Q: What does HSE give for rhombohedral discandium carbide in R-3m?
A: The unit-cell volume (hexagonal axes) is 158.1 Å³, the number of atoms in the cell is 9 and the volume per atom is 17.56 Å³.

Task: estimate the r²SCAN result for tetragonal PtNi2CuRu4 in P4mm.
Answer: unit-cell volume (Z = 1) 102.4 Å³

Q: What does r2SCAN+SOC give for orthorhombic Cu2ZnPbS2Se2 in Fmm2?
A: The unit-cell volume is 709.8 Å³ and the number of formula units Z is 4.

Task: estimate the GGA-PBEsol result for MgTiZr2C in P4/mmm.
Answer: unit-cell volume 87.82 Å³ and number of formula units Z 1

Q: What does BLYP give for monoclinic VFe2S4 in Cm (remark: doubtful: a missing or small moment may come from starting with too little spin, or none)?
A: The unit-cell volume (Z = 2) is 212.7 Å³.

Q: What does rev-vdW-DF2 give for BiCuSnO2S in P4/nmm?
A: The unit-cell volume is 201.1 Å³ and the number of atoms in the cell is 12.

Task: estimate the WC result for cubic FeNiSn in F-43m.
Answer: unit-cell volume 191.9 Å³ and number of formula units Z 4

Q: What does GGA-PBEsol give for orthorhombic titanium dioxide in Ibam (remark: doubtful)?
A: The unit-cell volume is 702.3 Å³, the number of formula units Z is 12 and the volume per atom is 19.51 Å³.

Task: estimate the MACE-MPA-0 (machine-learned potential) result for tetragonal BaMn2Sb2 in I4/mmm (remark: not the ground state).
Answer: unit-cell volume (10 atoms) 261.7 Å³

Task: estimate the GGA-PBE result for trigonal IrNi7Si4 in P-3m1.
Answer: unit-cell volume 136.2 Å³ and number of formula units Z 1

Task: estimate the SevenNet-l3i5 (machine-learned potential) result for cubic double perovskite Sr2WCdO6.
Answer: unit-cell volume (Z = 4) 583.6 Å³

Q: What does r2SCAN+rVV10 give for monoclinic CaMg3Zn2Bi4 in C2/m?
A: The unit-cell volume (20 atoms) is 548.6 Å³.

Q: What does r2SCAN+U give for Cu4Si3O8 in R-3m?
A: The unit-cell volume (hexagonal axes) is 430.7 Å³ and the number of atoms in the cell is 45.

Q: What does r²SCAN give for orthorhombic Ba4Pd3Pt in Pmm2?
A: The unit-cell volume (Z = 1) is 242.6 Å³.

Task: estimate the SevenNet-0 (machine-learned potential) result for Pb3Sn2S3Se2 in R3m.
Answer: unit-cell volume (hexagonal axes) 822.4 Å³ and number of formula units Z 3

Task: estimate the GGA-PBE result for ZrTiGeSi3 in C2.
Answer: unit-cell volume 191.3 Å³, number of formula units Z 2 and volume per atom 15.94 Å³

Q: What does r²SCAN give for tetragonal MnCoSi2 in P4/mmm?
A: The unit-cell volume is 41.40 Å³ and the number of atoms in the cell is 4.

Task: estimate the SevenNet-0 (machine-learned potential) result for rhombohedral Zn5Se4Te in R3m.
Answer: unit-cell volume (hexagonal axes) 742.5 Å³ and number of formula units Z 3

Task: estimate the GGA-PBEsol result for monoclinic ordered Hf0.25Ti0.75O2 in C2/m.
Answer: unit-cell volume (24 atoms) 260.0 Å³

Task: estimate the vdW-DF-C09 result for trigonal Ge5S4Se6 in P-3m1.
Answer: unit-cell volume 316.4 Å³ and number of formula units Z 1

Task: estimate the HSE result for wurtzite-stannite Cu2CdSiSe4.
Answer: unit-cell volume 364.3 Å³ and number of atoms in the cell 16

Task: estimate the PET-OMat-S (machine-learned potential) result for rhombohedral CSi7 in R-3m.
Answer: unit-cell volume (hexagonal axes, 48 atoms) 897.1 Å³ and volume per atom 18.69 Å³

Task: estimate the r²SCAN result for hexagonal Ba2Mg6Sn3 in P-62m.
Answer: unit-cell volume 327.7 Å³, number of formula units Z 1 and volume per atom 29.80 Å³

Q: What does GGA-PBE give for trigonal Ca2Mg2CdCuS6 in P31m?
A: The unit-cell volume (Z = 1) is 265.0 Å³ and the volume per atom is 22.08 Å³.

Task: estimate the GGA-PBEsol result for tetragonal SnZr2CGe2 in I-4m2.
Answer: unit-cell volume 278.9 Å³ and number of formula units Z 2

Task: estimate the rev-vdW-DF2 result for cubic SiPt in Pm-3m.
Answer: unit-cell volume 29.06 Å³, number of atoms in the cell 2 and volume per atom 14.53 Å³

Task: estimate the r²SCAN result for tetragonal Na2SCl4IBr in I4.
Answer: unit-cell volume (Z = 2) 529.0 Å³

Task: estimate the r2SCAN+U result for monoclinic NiCo3F12 in C2/c.
Answer: unit-cell volume (64 atoms) 741.1 Å³

Task: estimate the HISS result for tetragonal ZrCuAl5 in P4/mmm.
Answer: unit-cell volume (7 atoms) 116.6 Å³

Task: estimate the r2SCAN+rVV10 result for 4H-tin disulfide in P63mc.
Answer: unit-cell volume 138.6 Å³ and number of formula units Z 2

Task: estimate the LDA result for wurtzite cadmium sulfide.
Answer: unit-cell volume 94.97 Å³ and number of formula units Z 2

Q: What does GGA-PBEsol give for orthorhombic ordered Ba2Zn0.5Cd0.5 in Cmmm?
A: The unit-cell volume (12 atoms) is 504.8 Å³.